Computed values

| crystal | space group | functional | remark | result |
|---|---|---|---|---|
| Li2AgIn | #216 | AM05 | - | cell volume (16 atoms) 277.1 Å³; volume per atom 17.32 Å³ |
| LaMg2Sb2 | #139 | r2SCAN+rVV10 | - | cell volume (10 atoms) 267.4 Å³ |
| BeCdSi2P4 | I-4 | PET-OMAD-S (machine-learned potential) | - | volume of the conventional unit cell 297.9 Å³; number of atoms in the cell 16; volume per atom 18.62 Å³ |
| ordered HgSe0.5Te0.5 | #115 | PBEsol | - | volume of the conventional unit cell 252.7 Å³; number of atoms in the cell 8; volume per atom 31.59 Å³ |
| ordered Ta1.5Nb1.5W | #44 | PET-OMat-S (machine-learned potential) | - | volume of the conventional unit cell (16 atoms) 282.6 Å³ |
| TaNbS5 | #107 | PBE | - | unit-cell volume (Z = 2) 482.7 Å³; volume per atom 34.48 Å³ |
| HfSnO4 | #12 | MACE-MPA-0 (machine-learned potential) | - | volume of the conventional unit cell (24 atoms) 339.3 Å³; volume per atom 14.14 Å³ |
| Sr3CrSb2O9 | P-3m1 | r2SCAN+U | - | volume of the conventional unit cell 195.0 Å³; number of atoms in the cell 15 |
| Hf6MnAs2 | #189 | PBEsol | - | unit cell volume (Z = 1) 164.9 Å³ |
| BaPbNb2O6 | #123 | PBE | - | unit cell volume 138.1 Å³; number of atoms in the cell 10 |
| MoCo5 | #189 | r²SCAN | doubtful | cell volume (6 atoms) 67.91 Å³ |
| CsUOCl4 | #83 | r²SCAN | - | volume of the conventional unit cell (Z = 1) 227.3 Å³ |
| KRbLaBiSe4 | #10 | r2SCAN+SOC | - | conventional cell volume 261.2 Å³; number of atoms in the cell 8 |
| K5Cl3Br2 | Immm | PET-OMat-S (machine-learned potential) | - | cell volume V 692.7 Å³; number of formula units Z 2 |
| FeN | #186 | r²SCAN | - | cell volume V (4 atoms) 44.24 Å³ |
| MgO | #225 | PW91 | - | conventional cell volume 76.66 Å³; number of formula units Z 4 |
| Al3Mo5 | #44 | PBEsol | - | volume of the conventional unit cell 240.5 Å³; number of formula units Z 2 |
| YbNi2Sn | #221 | PBEsol | - | volume of the conventional unit cell 263.6 Å³; number of formula units Z 4 |
| MoAl5 | #38 | SCAN | - | volume of the unit cell 184.8 Å³; number of atoms in the cell 12 |
| tetragonal perovskite PbTiO3 | - | PBEsol | - | conventional cell volume (5 atoms) 62.93 Å³; volume per atom 12.59 Å³ |
| ordered Ta0.5Nb0.5Si0.5Ge0.5 | #25 | PBEsol | - | cell volume (8 atoms) 128.8 Å³ |
| Al2SbBi | #122 | revPBE0 | - | unit cell volume 495.8 Å³; number of formula units Z 4 |
| In3GaSc2N6 | #8 | PBEsol | - | unit cell volume (24 atoms) 344.0 Å³ |
| Ni4Mn3Fe | I4/mmm | r²SCAN | doubtful: it relaxed to a cell whose proportions differ from the given one's by over 8% | unit cell volume (Z = 2) 195.4 Å³ |